DFT results

zircon-type ScVO4 [I41/amd], substitutional N on the O site (N_O) by r²SCAN with HSE06 band edges (remark: further charges may be stable) => emission linewidth at 300 K for electron capture by the 0 charge state 0.62 eV
SrIrSi2 [Cmcm] by r²SCAN => nearest-neighbour Ir–Si distance 2.39 Å, nearest-neighbour Sr–Si distance 3.19 Å
MgSi5 [Cmcm] by r²SCAN => density ρ 2.23 g/cm^3, energy above the convex hull of competing phases 75 meV atom⁻¹, E_coh 4.15 eV per atom
Hf6Fe5Ni [C2/m], Zn substituting for Fe (site 2 of 3), 1 in 10 by r²SCAN+rVV10 (remark: doubtful: the cells may be in different spin or electronic states, so their differences needn't come from the stated change) => density of states within about 0.4 eV of the Fermi energy 0.617 states/eV per atom, total spin moment ms of the cell 4.947 Bohr magnetons
SrAcAl3O7 [Cmm2] by HSE => calculated band gap Eg 5.78 eV
Ca2Pd3As5 [Ibam] by r²SCAN => R at λ = 450 nm 45 %, R at λ = 550 nm 49 %, R at λ = 633 nm 53 %, R at λ = 650 nm 54 %
Zr2TaW3C3 [P4/mmm] by r²SCAN => magnetic moment 0.00 μB/atom
Pb(001) on AlF3(11−20) (rhombohedral trifluoride structure) by r²SCAN+rVV10 (remark: this method failed a lab check: a work of adhesion's change between two substrates) => separation work 0.210 J m⁻², work of adhesion Wad (at most 2γ_metal) 0.208 J m⁻², contact angle (CA) 124 degrees
BaGa2Se4 [I422], at 300 K by r²SCAN+rVV10 => phonon thermal conductivity 2.8 W/(m K), κL (isotopically pure) 2.8 W/(m K), lattice thermal conductivity of a polycrystal with 100 nm grains 2.0 W/(m K), lattice thermal diffusivity 2.0 mm²/s, CV 1.38 MJ/(m³ K), heat-capacity-weighted relative anharmonic linewidth (% of phonon frequency) 1.6
C9H7I2Mo [P-1] by r²SCAN+rVV10 shifted to the HSE06 gap => long-wavelength refractive index 2.11, high-frequency dielectric constant 4.46, refractive index at 589 nm 2.24, long-wavelength birefringence 0.162, birefringence value (Δn) at λ = 589 nm 0.240, absorption threshold for vertical transitions at α = 1 μm⁻¹ 2.41 eV
Ce4Rh12Si [Im-3m] by r²SCAN => mean atomic volume 16.5 Å^3/atom
Zr3Zn3N [Fd-3m], neutral missing Zr atom (v_Zr), Zr-rich by r²SCAN => unrelaxed formation energy E_f 3.28 eV, change in total magnetic moment 0.0 Bohr magnetons
YMg6Zr [P4/mmm] by r²SCAN => elastic modulus c11 67.4 GPa, elastic modulus c12 35.7 GPa, elastic modulus c13 40.9 GPa, elastic modulus c33 62.5 GPa, elastic modulus c44 48.3 GPa, elastic modulus c66 44.9 GPa
Y5SiBi4 [I4/m] by r²SCAN+rVV10 => Vzz at the Si nucleus 1.41 ×10²¹ V/m², (Vxx − Vyy)/Vzz at the Si site 0.00, Vzz at the Bi nucleus 5.50 ×10²¹ V/m², (Vxx − Vyy)/Vzz at the Bi site 0.09, modulus of the bismuth nuclear quadrupole coupling e²Qq/h 56.2 MHz, highest nuclear quadrupole resonance frequency of bismuth 9.35 MHz
B-Nb2O5, substitutional F on the O site (F_O), site 8f at 0.11 0.45 0.97 by DD-RSH-CAM (remark: further charges may be stable) => trap level Et − Ev (1+/0) 4.09 eV, donor ionization energy (1+/0) 0.81 eV
ordered In0.5Al0.5As [R3m] by r²SCAN => modulus of rigidity (G) 36 GPa, elastic modulus (E) 91 GPa